Calculations on GeTe4Zn2 [I-4, no. 82] with r²SCAN+rVV10 yield a total magnetization of 0.00 μB per formula unit.

Calculations on Al7Mg6 [R-3m, no. 166] with DFT-r2SCAN yield a total magnetization of 0.00 μB per formula unit.